At the SevenNet-0+D3(BJ) (machine-learned potential) level, C$_9$H$_{14}$F$_6$N$_2$O$_4$ (P2$_1$, #4) (remark: without LO-TO splitting) shows a highest optical phonon frequency at Γ of 3042 cm⁻¹. According to DFT-PBEsol, Cd3ZnS4 (R3m) (remark: without LO-TO splitting) has a highest optical phonon frequency at Γ of 324 cm⁻¹. According to SevenNet-l3i5 (machine-learned potential), Ta3HfO8 (I4/mmm) (remark: without LO-TO splitting) has a highest optical phonon frequency at Γ of 442 cm⁻¹. According to DFT-PBEsol, AgCuGa$_2$Te$_3$S (Cm, #8) (+1.5% (001) biaxial strain) (remark: without LO-TO splitting) has a highest optical phonon frequency at Γ of 302 cm⁻¹. At the DFT-r2SCAN level, In$_2$Ga$_2$AlAs$_5$ (indium gallium aluminum arsenide) (I$\bar{4}$m2, #119) (+1.6% (001) biaxial strain) (remark: without LO-TO splitting) shows a highest optical phonon frequency at Γ of 356 cm⁻¹. According to PET-OMat-S (machine-learned potential), Li$_2$HCl (R$\bar{3}$m, #166) (+1% (0001) biaxial strain) (remark: without LO-TO splitting) has a highest optical phonon frequency at Γ of 749 cm⁻¹. According to r2SCAN+rVV10, ScInSe$_3$ (scandium indium selenide) (Cmc2$_1$, #36) (remark: without LO-TO splitting) has a highest optical phonon frequency at Γ of 279 cm⁻¹. According to PET-MAD-S 1.6 (machine-learned potential), the Pd-Pt-Sn compound Pd$_3$PtSn$_4$ (Pm, #6) (remark: without LO-TO splitting) has a highest optical phonon frequency at Γ of 182 cm⁻¹. According to MACE-MPA-0 (machine-learned potential), BeAg2GeTe3S (P1) (remark: without LO-TO splitting) has a highest optical phonon frequency at Γ of 458 cm⁻¹. According to DFT-r2SCAN, Sr$_2$MgTeO$_6$ (C2/m, #12) (remark: without LO-TO splitting) has a highest optical phonon frequency at Γ of 773 cm⁻¹. At the DFT-PBEsol level, SrAsH (P21/m) (-1.6% biaxial strain in the (010) plane) (remark: without LO-TO splitting) shows a highest optical phonon frequency at Γ of 1856 cm⁻¹. According to DFT-PBEsol, GaAl2BAs4 (Pmm2) (remark: without LO-TO splitting) has a highest optical phonon frequency at Γ of 583 cm⁻¹.